## BiCuO2 in C2/m
hybrid DFT (HSE06) results
volume of the unit cell (8 atoms): 137.5 Å³

## YPt5In2 in I4/mmm
DFT (r2SCAN) results
volume of the unit cell: 278.6 Å³
number of formula units Z: 2

## GdIrBN in P4/nmm, no. 129
DFT (r2SCAN) results
volume of the unit cell (8 atoms): 105.3 Å³
volume per atom: 13.16 Å³

## TiNbC2 in R-3m, no. 166
DFT (PBE) results
volume of the unit cell (hexagonal axes): 128.9 Å³
number of formula units Z: 3
volume per atom: 10.74 Å³

## Sn2Ge5C in Pm, no. 6
DFT (PBEsol) results
volume of the unit cell (Z = 1): 178.9 Å³

## HgTe in P42/mnm, no. 136
MS-B86bl results
volume of the unit cell: 299.4 Å³
number of atoms in the cell: 8

## In2BP2As in Imm2, no. 44
DFT-LDA results
volume of the unit cell: 243.8 Å³
number of formula units Z: 2

## Ta2NbGe3Si3 in C2, no. 5
PET-OMat-S (machine-learned potential) results
volume of the unit cell (18 atoms): 280.4 Å³

## Zr2TiC3 in P-3m1, no. 164
SevenNet-0 (machine-learned potential) results
volume of the unit cell: 73.34 Å³
number of atoms in the cell: 6

## IrRu2Fe6Ni3 in Cmmm, no. 65
DFT (PBEsol) results
volume of the unit cell (24 atoms): 279.0 Å³
volume per atom: 11.62 Å³

## hcp Pt in P63/mmc, no. 194
rSCAN results
volume of the unit cell: 30.91 Å³
number of atoms in the cell: 2

## PbAs2S4 in R-3m
rev-vdW-DF2 results
volume of the unit cell (hexagonal axes, 21 atoms): 467.6 Å³

## CrGe2SeS2 in Immm
DFT-LDA results
volume of the unit cell (12 atoms): 216.3 Å³

## ThMgHg in P-62m, no. 189
DFT (r2SCAN) results
volume of the unit cell: 231.7 Å³
number of atoms in the cell: 9
volume per atom: 25.74 Å³

## MgHg3Zn4S8 in R3m, no. 160
PET-OMAD-S (machine-learned potential) results
volume of the unit cell (hexagonal axes): 1044 Å³
number of formula units Z: 3

## LiBaLaWO6 in R3, no. 146
DFT (r2SCAN) results
volume of the unit cell (hexagonal axes): 390.0 Å³
number of formula units Z: 3
volume per atom: 13.00 Å³

## Mn2CoNiAs2 in P-4m2, no. 115
DFT (r2SCAN) results
volume of the unit cell: 86.58 Å³
number of atoms in the cell: 6

## CaBaZr2O6 in P4/mmm, no. 123
DFT (PBE) results
volume of the unit cell: 146.7 Å³
number of atoms in the cell: 10

## Sc6Co3AsP2 in C2
DFT (PBEsol) results
volume of the unit cell (24 atoms): 390.6 Å³

## Hf2AlC in R-3m
DFT (r2SCAN) results
volume of the unit cell (hexagonal axes): 198.3 Å³
number of formula units Z: 3
volume per atom: 16.52 Å³

## Ta8Pb in I4/mmm, no. 139
DFT (r2SCAN) results
volume of the unit cell (Z = 2): 336.4 Å³
volume per atom: 18.69 Å³

## MnAl7Nb8O31F in Pm, no. 6
r²SCAN0 results
volume of the unit cell: 564.5 Å³
number of formula units Z: 1

## Ge2Sb2Se5 in Cm, no. 8
DFT (r2SCAN) results
volume of the unit cell: 479.8 Å³
number of formula units Z: 2

## SrPb4Se2S3 in Immm, no. 71
vdW-DF2 results
volume of the unit cell (Z = 2): 616.1 Å³

## Cs2Sc2TiS6 in C2/m, no. 12
r²SCAN+rVV10 results
volume of the unit cell: 573.8 Å³
number of formula units Z: 2
volume per atom: 26.08 Å³

## Mg6PdIn2 in P-62m, no. 189
MACE-MPA-0 (machine-learned potential) results
volume of the unit cell (Z = 1): 194.5 Å³

## ZrTe2 in Cmce
PBE+D3(BJ) results
volume of the unit cell (Z = 4): 353.9 Å³
volume per atom: 29.49 Å³

## Ga4AlAs4Sb in Cm, no. 8
DFT (PBEsol) results
volume of the unit cell: 476.2 Å³
number of formula units Z: 2

## ZnInAlO4 in R3m, no. 160
PBE+D4+U results
volume of the unit cell (hexagonal axes, Z = 3): 234.8 Å³

## Rb2Os2O9 in P-1
DFT (r2SCAN) results
volume of the unit cell (Z = 2): 445.1 Å³

## fluorite-type PtAl2
PET-MAD-S 1.6 (machine-learned potential) results
volume of the unit cell (12 atoms): 206.9 Å³
volume per atom: 17.24 Å³

## Sc6HfZrO2 in Cm, no. 8
DFT (r2SCAN) results
volume of the unit cell: 380.9 Å³
number of formula units Z: 2